Calculated properties

Calculations on ordered inverse spinel Mg2SnO4 (P4_122) with r2SCAN meta-GGA yield a mass-specific isochoric heat capacity at 298 K of 0.557 J/(g K).

With r2SCAN+rVV10, we obtain for PbSeO3 (P21/m) a mass-specific isochoric heat capacity at 298 K of 0.302 J/(g K).

Calculations on RbLi6(BO3)2F (Pnma) with r2SCAN meta-GGA yield a mass-specific isochoric heat capacity at 298 K of 1.01 J/(g K).

With r2SCAN+rVV10, we obtain for α-(UO2)2(C2O4)(OH)2·2H2O a mass-specific isochoric heat capacity at 298 K of 0.454 J/(g K).